Calculated properties

When substitutional samarium on the yttrium site in rhombohedral Y2ScInS6 in R3 (3a site at x = 0, y = 0, z = 0.5, growth conditions giving the lowest defect formation energy) is calculated with r2SCAN with HSE06 band edges, the formation energy for EF in the middle of the band gap is 0.22 eV.
When substitutional nitrogen on the selenium site in cubic ordered Cd0.75Zn0.25Se in P-43m (under the most favorable growth conditions for the defect) is calculated with r2SCAN+rVV10 with HSE06 band edges (remark: further charges may be stable), the formation energy for EF in the middle of the band gap is 2.68 eV.
We ran r2SCAN with HSE06 band edges on antisite hafnium on the copper sublattice in orthorhombic LaCuHf2N4 in Cmcm (host decomposition products as atomic reservoirs) (remark: further charges may be stable) and found that its formation energy for EF in the middle of the band gap is 2.26 eV.
When substitutional fluorine on the oxygen site in celestine (strontium sulphate) in Pnma (4c site (0.2, 0.25, 0.54), most favorable growth conditions for this defect) is calculated with r2SCAN with HSE06 band edges, the formation energy for EF in the middle of the band gap is 0.75 eV.
When a hafnium monovacancy in ordered Hf0.5Zr0.5O2 in P-4m2 (under the most favorable growth conditions for the defect) is calculated with r2SCAN with HSE06 band edges, the formation energy for EF in the middle of the band gap is 0.88 eV.
When substitutional phosphorus on the sulfur site in cubic RbPaS3 in Pm-3m (under the most favorable growth conditions for the defect) is calculated with r2SCAN+rVV10 with HSE06 band edges, the formation energy for EF in the middle of the band gap is 1.38 eV.
When antisite selenium on the arsenic sublattice in rhombohedral CdGa4As4Se in R3m (3a site at x = 0, y = 0, z = 0.05, growth conditions giving the lowest defect formation energy) is calculated with r2SCAN with HSE06 band edges, the formation energy for EF in the middle of the band gap is -0.02 eV.
We ran r2SCAN+rVV10 with HSE06 band edges on a bromine substitutional in trigonal elemental selenium (under the most favorable growth conditions for the defect) and found that its formation energy for EF in the middle of the band gap is 1.77 eV.
When substitutional fluorine on the sulfur site in monoclinic Ag2Ga2Se3S in C2 (under the most favorable growth conditions for the defect) is calculated with r2SCAN with HSE06 band edges, the formation energy for EF in the middle of the band gap is 1.13 eV.
We ran r2SCAN with HSE06 band edges on substitutional cadmium on the silver site in monoclinic AgIr(SO4)2 in C2/m (under the most favorable growth conditions for the defect) (remark: further charges may be stable) and found that its formation energy for EF in the middle of the band gap is 1.93 eV.
We ran r2SCAN with HSE06 band edges on an oxygen monovacancy in monoclinic Zn3Mo2O9 in P2_1/m (Wyckoff site 2e at 0.34, 0.25, 0.74, growth conditions giving the lowest defect formation energy) (remark: further charges may be stable) and found that its formation energy for EF in the middle of the band gap is 1.76 eV.
We ran r2SCAN+rVV10 with HSE06 band edges on interstitial rubidium in orthorhombic Rb2Hg3S4 in Ibam (under the most favorable growth conditions for the defect) (remark: further charges may be stable) and found that its formation energy for EF in the middle of the band gap is 1.98 eV.